Computed values

With LDA, we obtain for MnZrS3(100) surface (P21/m) (slab thickness = 13.9 Å) (remark: doubtful: it includes the strain energy of another functional's geometry) a γ_surf of 1.14 J/m2.